At the PBEsol level, CdHg2Zn2O5 in R3m shows an E<sub>f</sub> of -0.84 eV per atom.
At the r2SCAN level, V2Al in Cmcm (+1% biaxial strain in the (010) plane) shows an electronic DOS in a window of about ±0.2 eV centered on the Fermi energy of 0.843 states/eV per atom, an elastic strain energy of 1.608 meV per atom and an average in-plane normal stress (+ tensile, − compressive) of 1.756 GPa.
At the HSE06 level, a (010)-oriented surface of monoclinic O<sub>4</sub>Y<sub>2</sub> in C2/m, monoclinic (terminated by YO<sub>2</sub> over YO<sub>2</sub>, from the bulk band edges) shows an E<sub>vac</sub> − E<sub>CBM</sub> of -0.14 eV.
At the r2SCAN level, SiGe (110) with a Ta<sub>3</sub>Sn overlayer shows an interfacial energy of 0.62 J/m².
According to the study of a defect (r2SCAN, along one configuration coordinate), a tantalum dopant on a phosphorus site in orthorhombic magnesium phosphide (MgP<sub>2</sub>) in Pna2<sub>1</sub>, orthorhombic has a full width at half height of the defect luminescence band at 300 K of 0.30 eV and a Huang-Rhys factor of the defect of 13.4.
According to r2SCAN, Sc3PN in Cmcm has a number of 3d electrons per scandium atom in filled states of 1.8, a DOS-weighted average of E − E<sub>F</sub> over occupied Sc 3d states of -2.25 eV, a number of 3p electrons per phosphorus atom in filled states of 4.1, a DOS-weighted average of E − E<sub>F</sub> over occupied P 3p states of -3.57 eV, a number of 2p electrons per nitrogen atom in filled states of 4.2 and a DOS-weighted average of E − E<sub>F</sub> over occupied N 2p states of -4.00 eV.
At the r2SCAN with HSE06 band edges level, As on O's site in bixbyite In2O3 in Ia-3 (in the growth that favours it most) (remark: further charges may be stable) shows a formation energy at the VBM for charge state -1 of 6.98 eV.
At the r2SCAN with HSE06 band edges level, a sulfur interstitial in monoclinic magnesium cadmium sulfide (Mg<sub>5</sub>CdS<sub>6</sub>) in C2/m, monoclinic shows a no. of unpaired electrons for defect charge +2 of 0.00, a no. of unpaired electrons for defect charge +1 of 1 and a no. of unpaired electrons for defect charge 0 of 0.00.
At the r2SCAN level, monoclinic Ce<sub>3</sub>NOSe<sub>2</sub> in C2/m, monoclinic shows an abs(C<sub>Q</sub>) for N of 0.476 MHz and a N NQR frequency ν<sub>NQR</sub> (highest line) of 0.375 MHz.
According to r2SCAN, monoclinic magnesium nickel germanide (Mg<sub>2</sub>Ni<sub>2</sub>Ge<sub>3</sub>) in C2/m, monoclinic has a Drude plasma energy ħΩ_p of 5.41 eV, an RMS Fermi velocity of 7.10 ×10⁵ m/s, a resistivity–mean free path product (ρλ) of 12.7 ×10⁻¹⁶ Ω m², an ω<sub>p</sub>,min of 5.33 eV, a highest plasma frequency ω<sub>p</sub> in any direction of 5.50 eV and a resistivity–mean free path product along the best axis of 12.1 ×10⁻¹⁶ Ω m².
According to r2SCAN, Y3Ni7Cu2 in R-3m has a L* of 81, a CIELAB a* of 1, a CIELAB b* of 3 and a chroma in the CIE L*a*b* colour space of 3.
According to r2SCAN+rVV10, tetragonal Ti<sub>5</sub>Si<sub>4</sub> (100)/InSe (0001) [P-6m2] (remark: this method failed a lab check: work of separation) has an ideal work of separation (W<sub>sep</sub>) of 1.41 J/m².